DFT results

Calculations on CdEuSrO2Cl2 (Cm) with DFT-HSE06 yield a theoretical Eg (direct) of 1.49 eV. With DFT-PBEsol, we obtain for K2SCl6 (Fm-3m) a static dielectric constant κ of 10.3.